Simulation summary

| Formula | Symmetry | Theory | Remark | Net magnetic moment [μB per formula unit] |
|---|---|---|---|---|
| MnFe5Ni4 | No. 99 | PBEsol | another spin order may be lower | 15.45 |
| Tc4Pd3Zn | P-6m2 | r2SCAN | - | 0.00 |
| YW7S16 | R3m | HSE06+D3 | the magnetic order is undecided | 0.00 |
| FeB-type titanium monosilicide | - | r2SCAN | - | 0.00 |